| Crystal | Space group | Theory | Hole mass (harmonic mean over directions) [m_e] | Shear modulus (Hill average) [GPa] | Young's modulus (Hill average) [GPa] | Elastic constant C11 [GPa] | Elastic constant C12 [GPa] |
|---|---|---|---|---|---|---|---|
| ordered Al$_{0.6}$Ga$_{0.4}$N | I$\bar{4}$m2 | r2SCAN | 0.667 | 122.8 | 307.4 | 411.4 | 49.45 |